HSE predicts that SiGe4C [P3m1] (at a pressure of 6 GPa) has a density of states N(E) averaged over approximately EF ± 0.2 eV of 0.051 states/eV per atom.
r2SCAN+rVV10 predicts that VNb3C2N2 [P3m1] has a density of states N(E) averaged over approximately EF ± 0.2 eV of 0.567 states/eV per atom.
In experiments on Mn3Ga (D0_22, I4/mmm), the ordered moment is 3.29 μB (for Mn, 2b site, total magnitude, tilted 21 deg from c-axis, neutron diffraction). r²SCAN gives Mn3Ga [Fm-3m] (remark: not the ground state) a density of states N(E) averaged over approximately EF ± 0.2 eV of 0.959 states/eV per atom, an average Fermi velocity of 3.371 10⁵ m/s, a spin polarization ratio near the Fermi energy of -60.76 % and a largest on-site spin moment of 3.811 μB.
optPBE-vdW gives BaLaNi2Bi2 [P-3m1] a density of states N(E) averaged over approximately EF ± 0.2 eV of 0.886 states/eV per atom.
HSE predicts that SrMgZnGa2 [I-4m2] (at 2 GPa) has a density of states N(E) averaged over approximately EF ± 0.2 eV of 0.375 states/eV per atom.
r²SCAN predicts that SnSi2 [I4/mmm] has a density of states N(E) averaged over approximately EF ± 0.2 eV of 0.452 states/eV per atom, an average Fermi velocity of 12.55 10⁵ m/s and a total energy with respect to the Pm structure of 415.7 meV atom⁻¹.
GGA-PBEsol predicts that TiTa2Nb3 [P4/mmm] has a density of states N(E) averaged over approximately EF ± 0.2 eV of 1.628 states/eV per atom.
mBEEF predicts that LaPd2Al [P63/mmc] has a density of states N(E) averaged over approximately EF ± 0.2 eV of 0.525 states/eV per atom.